| crystal | space group | system | method | remark | Seebeck coefficient at 600 K (doping 1e+18 per cm³) [μV/K] | Seebeck coefficient at 600 K (doping 1e+19 per cm³) [μV/K] | Seebeck coefficient at 600 K (doping 1e+20 per cm³) [μV/K] | Seebeck coefficient at 600 K (doping 1e+21 per cm³) [μV/K] |
|---|---|---|---|---|---|---|---|---|
| NaCl-type thulium bismuthide | - | hole-type charge carriers | HSE06 | - | -11 | -11 | -9 | 11 |
| MgTeO3 | Pnma | holes | HSE06 with spin–orbit coupling | - | 765 | 567 | 369 | 174 |
| berlinite (aluminum phosphate) | - | hole-type charge carriers | HSE06 with spin–orbit coupling | The holes are so heavy that they may hop rather than move in bands, which the calculation assumes | 836 | 638 | 439 | 242 |
| AgGaSiO4 | I-4 | holes | HSE06 with spin–orbit coupling | - | 829 | 631 | 433 | 234 |
| BaAlF5 | P212121 | holes | r2SCAN with spin–orbit coupling | The holes are so heavy that they may hop rather than move in bands, which the calculation assumes | 859 | 660 | 462 | 266 |
| trigonal Ta₄Sr₅O₁₅ | P3̄m1, no. 164 | conduction-band electrons | r2SCAN with spin–orbit coupling | - | -639 | -442 | -255 | -118 |
| triclinic BaTi₆O₁₃ (barium hexatitanate) | P1̄, no. 2 | hole-type charge carriers | r2SCAN with spin–orbit coupling | - | 760 | 561 | 364 | 180 |
| orthorhombic SnSrOTe | Pnma, no. 62 | hole-type charge carriers | r2SCAN with spin–orbit coupling | - | 558 | 361 | 174 | 45 |